Computed values

Si4C3Ge (space group P-4m2) was studied in PBEsol, where its conventional cell volume (8 atoms) equals 98.78 Å³.